Task: estimate the r2SCAN result for SnGeSi2O8 (space group Immm).
Answer: volume of the conventional unit cell 221.6 Å³ and number of formula units Z 2

Q: What does r2SCAN+D3(BJ) give for Sb3Al4P4As3 (space group R3m)?
A: The volume of the unit cell (hexagonal axes, 42 atoms) is 994.3 Å³.

Q: What does PBE give for GaVMoO7 (space group Pm)?
A: The unit cell volume is 621.0 Å³ and the number of formula units Z is 2.

Task: estimate the HSE06 result for RbNa2AgS2 (space group Pnnm).
Answer: cell volume (12 atoms) 351.6 Å³

Task: estimate the LDA result for Hg2SSe (space group R3m).
Answer: cell volume V (hexagonal axes, 12 atoms) 316.7 Å³

Task: estimate the r2SCAN result for Th2Cu2Tl (space group Cmmm).
Answer: unit cell volume 233.1 Å³ and number of atoms in the cell 10

Q: What does PBEsol give for Ti2Nb2CN3 (space group I4/mmm)?
A: The cell volume is 161.2 Å³ and the number of atoms in the cell is 16.

Q: What does GFN1-xTB (tight binding) give for In2Ga2AlN5 (space group C2221)?
A: The unit cell volume (40 atoms) is 574.3 Å³.

Task: estimate the r2SCAN result for Mg2Pt9Zn (space group P4/mmm).
Answer: unit cell volume (12 atoms) 180.4 Å³

Task: estimate the PBEsol result for Nb3CoBi (space group P21/m).
Answer: unit cell volume (10 atoms) 181.3 Å³

Task: estimate the PBE result for Ag4In7Sn (space group P-43m).
Answer: unit cell volume 299.2 Å³ and number of atoms in the cell 12

Q: What does r2SCAN give for HfGa2 (space group Cmmm)?
A: The volume of the conventional unit cell (12 atoms) is 205.9 Å³.

Q: What does PBE+D3(BJ) give for nickel phosphorus trisulfide (space group C2/m) (remark: not the ground state)?
A: The volume of the unit cell (20 atoms) is 353.8 Å³.

Task: estimate the PBEsol result for ZrMoN2 (space group P-3m1).
Answer: volume of the conventional unit cell (Z = 1) 43.41 Å³

Q: What does r2SCAN+rVV10 give for MnRh3Sb4 (space group P21)?
A: The unit cell volume is 309.1 Å³ and the number of formula units Z is 2.

Q: What does PBEsol give for HfMoInN (space group P-3m1)?
A: The unit-cell volume (8 atoms) is 123.4 Å³.

Q: What does PET-OMat-S (machine-learned potential) give for PdCu (space group R-3m)?
A: The cell volume V (hexagonal axes, Z = 3) is 82.43 Å³.

Task: estimate the GAM result for CdTi2C (space group Cm).
Answer: conventional cell volume (Z = 2) 121.8 Å³ and volume per atom 15.23 Å³

Q: What does r2SCAN+U+rVV10 give for CsMnSn2Cl8 (space group P-1)?
A: The unit cell volume is 348.2 Å³, the number of formula units Z is 1 and the volume per atom is 29.02 Å³.

Task: estimate the OFR2 result for SnGeSe2 (space group Fd-3m).
Answer: unit cell volume (64 atoms) 1531 Å³ and volume per atom 23.93 Å³

Q: What does r2SCAN give for Zn2TeSe (space group Cm)?
A: The conventional cell volume is 408.6 Å³ and the number of formula units Z is 4.

Task: estimate the SevenNet-0 (machine-learned potential) result for Na2SiSeO6 (space group R3).
Answer: unit cell volume (hexagonal axes, Z = 3) 331.0 Å³

Task: estimate the r2SCAN+rVV10 result for SrDy3Si4 (space group P21/m).
Answer: cell volume 361.3 Å³ and number of formula units Z 2

Q: What does HSE06+D3 give for Na2PdO3 (space group C2/m)?
A: The conventional cell volume (Z = 4) is 252.0 Å³.

Task: estimate the r2SCAN result for MnCoIrSi (space group C2).
Answer: unit cell volume (16 atoms) 201.3 Å³ and volume per atom 12.58 Å³

Q: What does r2SCAN+SOC give for Nb3Mo3CuAl (space group R3)?
A: The cell volume V (hexagonal axes) is 381.4 Å³ and the number of atoms in the cell is 24.

Q: What does PBE give for half-Heusler TiNiGe (space group F-43m)?
A: The unit-cell volume is 181.9 Å³ and the number of formula units Z is 4.

Q: What does PBEsol give for rock-salt InN (space group Fm-3m)?
A: The unit-cell volume (Z = 4) is 100.6 Å³ and the volume per atom is 12.57 Å³.

Task: estimate the PET-OMat-S (machine-learned potential) result for RuCo2Ga4 (space group I4/mmm).
Answer: conventional cell volume 198.0 Å³ and number of formula units Z 2

Q: What does HSE06 give for filled skutterudite LaRu4P12?
A: The volume of the conventional unit cell (Z = 2) is 518.5 Å³.

Task: estimate the PBE+D3(BJ) result for antimony sulfoiodide (space group Pnma).
Answer: unit cell volume 345.5 Å³ and number of atoms in the cell 12

Task: estimate the r2SCAN result for TiSi2C3 (space group P3m1).
Answer: volume of the unit cell 135.0 Å³ and number of formula units Z 2